Simulation summary

| Crystal | Symmetry | Theory | Remark | Result |
|---|---|---|---|---|
| GeSi5 | P2/c | DFT-r2SCAN | - | conventional cell volume 246.4 Å³; number of atoms in the cell 12 |
| D019 yttrium trialuminide | P63/mmc | r²SCANh | - | conventional cell volume 157.0 Å³; number of atoms in the cell 8; volume per atom 19.62 Å³ |
| delafossite silver chromite | - | DFT-r2SCAN | - | conventional cell volume (hexagonal axes, 12 atoms) 144.2 Å³; volume per atom 12.01 Å³ |
| PdBaSb | P-6m2 | r²SCAN+rVV10 | - | conventional cell volume 89.10 Å³; number of atoms in the cell 3; volume per atom 29.70 Å³ |
| InPS4 | I-4 | DFT-PBE | - | conventional cell volume 314.3 Å³; number of formula units Z 2 |
| MgMo2Se4 | Fd-3m | DFT-PBEsol | not the ground state | conventional cell volume (Z = 8) 1280 Å³; volume per atom 22.86 Å³ |
| Pt3Ru4 | I4/mmm | DFT-r2SCAN | - | conventional cell volume (Z = 2) 199.7 Å³ |
| Ge11C | P3m1 | HSEsol | - | conventional cell volume (12 atoms) 246.5 Å³; volume per atom 20.54 Å³ |
| Sn5Se2I6 | C2/m | rev-vdW-DF2 | - | conventional cell volume (26 atoms) 919.5 Å³ |
| Zr2PbBaO6 | I4mm | PET-OMAD-S (machine-learned potential) | - | conventional cell volume (Z = 2) 291.2 Å³ |
| AgInGeS4 | I-4 | r²SCAN+rVV10 | - | conventional cell volume (14 atoms) 338.2 Å³; volume per atom 24.16 Å³ |
| Sr17Ge6N14 | P-1 | DFT-r2SCAN | - | conventional cell volume (Z = 1) 772.9 Å³ |
| MgPtSn | F-43m | DFT-r2SCAN | - | conventional cell volume (Z = 4) 249.7 Å³; volume per atom 20.81 Å³ |
| Ir5MnZr2B2 | P4/mbm | DFT-r2SCAN | - | conventional cell volume (Z = 2) 276.4 Å³ |
| rubidium cadmium fluoride | Cmmm | DFT-r2SCAN | - | conventional cell volume (Z = 4) 346.4 Å³ |
| TaTiBaNaO6 | R3m | r²SCAN+rVV10 | - | conventional cell volume (hexagonal axes, Z = 3) 374.1 Å³ |
| tungstenite (tungsten disulfide) | P63/mmc | GFN1-xTB (tight binding) | doubtful: it relaxed to a cell whose proportions differ from the given one's by over 8% | conventional cell volume (6 atoms) 102.5 Å³ |
| monoclinic zirconia | - | PET-MAD-S 1.6 (machine-learned potential) | - | conventional cell volume 141.8 Å³; number of formula units Z 4 |
| TiZr2HfS8 | Pmm2 | MACE-MPA-0 (machine-learned potential) | doubtful: it relaxed to a cell whose proportions differ from the given one's by over 8% | conventional cell volume 235.5 Å³; number of formula units Z 1 |
| Al2NiRh | Cm | optB88-vdW | - | conventional cell volume 107.2 Å³; number of atoms in the cell 8 |
| Cu2AgCo3 | Pm | DFT-HSE06 | - | conventional cell volume 79.70 Å³; number of formula units Z 1; volume per atom 13.28 Å³ |
| Sn2CuAu | C2/m | PET-OMAD-S (machine-learned potential) | - | conventional cell volume (24 atoms) 488.9 Å³ |
| Mg2CdSc6Hg3 | Cmmm | PET-OMat-S (machine-learned potential) | - | conventional cell volume (Z = 2) 533.3 Å³; volume per atom 22.22 Å³ |
| SiGe | Iba2 | DFT-PBEsol | - | conventional cell volume (16 atoms) 308.1 Å³; volume per atom 19.26 Å³ |